Calculated properties

Formula; Symmetry; System; Method; Result
trirutile Ta2VO6; -; u: 4.0, double counting: following, bands: r2scan, kelvin: 600, wavelength: 633; r²SCAN+DMFT at 600 K with U = 4 eV and no U on the anions; "paramagnetic gap from the DMFT optics calculation 1.5 eV; DMFT reflectance at 633 nm 20 %; DMFT-calculated linear absorption coefficient for 633 nm light 3.1 per μm; DMFT absorption onset (α = 5 μm⁻¹) in the insulating state 2.1 eV; DMFT-calculated solar absorptivity of the insulator at a film thickness of 200 nm 35 %"
Sc2TiN3; Immm, no. 71; double counting: following, bands: r2scan, kelvin: 600, wavelength: 633; r²SCAN+DMFT at 600 K with no U on the anions; "paramagnetic gap from the DMFT optics calculation 0.0 eV; DMFT reflectance at 633 nm 8 %; DMFT-calculated linear absorption coefficient for 633 nm light 11.7 per μm; ∫σ_DMFT(ω)dω/∫σ_band(ω)dω for ħω below 0.5 eV 99 %; solar absorptivity of the planar metal surface from dynamical mean-field theory 50 %; T_vis of a 10 nm metal film from DMFT 77 %"
tetragonal lithium manganese(III) oxide; -; double counting: following, kelvin: 600, wavelength: 633; r²SCAN+DMFT at 600 K with no U on the anions; "paramagnetic gap from the DMFT optics calculation 1.8 eV; DMFT-calculated linear absorption coefficient for 633 nm light 2.8 per μm"